{"compound": "Cd₂MgS₃", "space_group": "Immm", "method": "PET-OMAD-S (machine-learned potential)", "softest optical mode frequency at q = 0 (negative if unstable) [cm⁻¹]": 74.78, "average linear thermal expansion coefficient at 300 K [ppm/°C]": 19.08, "macroscopic Grüneisen parameter at 300 K": 2.200, "C_p(300 K) [J/(mol K)]": 146.40, "S at 298.15 K [J/(mol K)]": 208.38}
{"compound": "Cs₂I₆O₁₈Sn", "space_group": "R3̄", "method": "r2SCAN", "vibrational contribution to the entropy at 50 K [J/(mol K)]": 100, "vibrational contribution to the entropy at 100 K [J/(mol K)]": 259, "vibrational contribution to the entropy at 200 K [J/(mol K)]": 521, "vibrational contribution to the entropy at 298 K [J/(mol K)]": 718, "vibrational contribution to the entropy at 600 K [J/(mol K)]": 1126, "vibrational contribution to the entropy at 1000 K [J/(mol K)]": 1453}
{"compound": "AlNSc₂Y", "space_group": "P4/mmm", "method": "r2SCAN", "energy above the hull (EAH) [meV/atom]": 31, "E_coh [eV per atom]": 5.23, "density of states at the Fermi level [per eV per atom]": 0.47, "γ_band [mJ/(mol K²)]": 5.50, "calculated density [g cm⁻³]": 3.92}
{"compound": "W2Mn5SiB2", "space_group": "P4/mbm", "method": "r2SCAN", "energy above the hull (EAH) [meV/atom]": 148, "E_coh [eV per atom]": 5.09, "density of states at the Fermi level [per eV per atom]": 0.50, "γ_band [mJ/(mol K²)]": 11.8, "calculated density [g cm⁻³]": 10.83, "formation enthalpy with spin-orbit coupling [eV per atom]": -0.176}
{"compound": "BaZn2AlGe", "space_group": "I4mm", "method": "r2SCAN", "energy above the hull (EAH) [meV/atom]": 42, "E_coh [eV per atom]": 2.86, "density of states at the Fermi level [per eV per atom]": 0.32, "γ_band [mJ/(mol K²)]": 3.80, "calculated density [g cm⁻³]": 5.55}
{"compound": "Al₃Ga₂Ta₂Zn", "space_group": "P4̄m2", "method": "r2SCAN", "energy above the hull (EAH) [meV/atom]": 58, "E_coh [eV per atom]": 4.49, "density of states at the Fermi level [per eV per atom]": 0.23, "γ_band [mJ/(mol K²)]": 4.32, "calculated density [g cm⁻³]": 8.71, "formation enthalpy with spin-orbit coupling [eV per atom]": -0.254}
{"compound": "HfTiV4Mo2N4", "space_group": "Pmm2", "system": "1 + 1 superlattice", "method": "PBEsol+DMFT", "Sommerfeld parameter γ [mJ/(mol K²)]": 23.03}
{"compound": "InIr₅Sc₂Si₂", "space_group": "P4/mbm", "method": "r2SCAN", "energy above the hull (EAH) [meV/atom]": 9, "E_coh [eV per atom]": 6.44, "density of states at the Fermi level [per eV per atom]": 0.26, "γ_band [mJ/(mol K²)]": 6.1, "calculated density [g cm⁻³]": 12.91, "formation enthalpy with spin-orbit coupling [eV per atom]": -0.872}